Simulation summary

Compound & Space group & Functional & Result \\
\hline
Co4RhIr & F-43m & r²SCAN & unscreened intraband plasma energy 5.47 eV; energy of the lowest plasmon mode 8.92 eV; −ε′/ε″ (633 nm) 0.52; solar absorptance of an opaque sample 34 %; T_vis of a 10 nm film 24 %; avg. Im ε_inter for λ from 800 to 2500 nm 51 \\
Y3ScZn8 & R3m & r²SCAN & unscreened intraband plasma energy 3.63 eV; minimum principal-axis bare plasma energy ħω_p,min 3.52 eV; energy of the lowest plasmon mode 13.39 eV; −ε′/ε″ (633 nm) 0.70; solar absorptance of an opaque sample 36 %; T_vis of a 10 nm film 36 % \\
Co7Rh & P-6m2 & r²SCAN & unscreened intraband plasma energy 5.69 eV; minimum principal-axis bare plasma energy ħω_p,min 5.62 eV; −ε′/ε″ (633 nm) 0.17; solar absorptance of an opaque sample 31 %; T_vis of a 10 nm film 11 %; spectral width of the indefinite-permittivity range 0.00 eV \\
TiRhPtAu & I-4m2 & r²SCAN & unscreened intraband plasma energy 4.56 eV; minimum principal-axis bare plasma energy ħω_p,min 4.09 eV; energy of the lowest plasmon mode 10.82 eV; solar absorptance of an opaque sample 40 %; T_vis of a 10 nm film 12 %; spectral width of the indefinite-permittivity range 0.00 eV \\
RuAg2Zn5 & I4/mmm & r²SCAN & unscreened intraband plasma energy 4.74 eV; minimum principal-axis bare plasma energy ħω_p,min 4.05 eV; energy of the lowest plasmon mode 12.45 eV; solar absorptance of an opaque sample 41 %; T_vis of a 10 nm film 27 %; spectral width of the indefinite-permittivity range 0.00 eV \\
BaNi3 & P6_3/mmc & r²SCAN & unscreened intraband plasma energy 4.27 eV; minimum principal-axis bare plasma energy ħω_p,min 1.28 eV; energy of the lowest plasmon mode 6.89 eV; −ε′/ε″ (633 nm) 0.01; solar absorptance of an opaque sample 42 %; T_vis of a 10 nm film 32 % \\
BaRhInSn & R3m & r²SCAN & unscreened intraband plasma energy 4.28 eV; minimum principal-axis bare plasma energy ħω_p,min 3.52 eV; energy of the lowest plasmon mode 10.74 eV; −ε′/ε″ (633 nm) 0.26; solar absorptance of an opaque sample 48 %; T_vis of a 10 nm film 45 % \\
CaLa2Pd4Ga2 & C2/m & r²SCAN & unscreened intraband plasma energy 3.52 eV; minimum principal-axis bare plasma energy ħω_p,min 2.63 eV; energy of the lowest plasmon mode 11.11 eV; −ε′/ε″ (633 nm) 0.41; solar absorptance of an opaque sample 40 %; T_vis of a 10 nm film 37 % \\